Calculated properties

Al5SnSr4 [Amm2]; r²SCAN; volume: 30.8 Å³ per atom